Compound	Space group	Case	Functional	Remark	Formation energy per atom [eV/atom]
FeCoRuGe	F-43m	1 + 1 superlattice	BLYP	doubtful: it includes the strain energy of another functional's geometry	0.02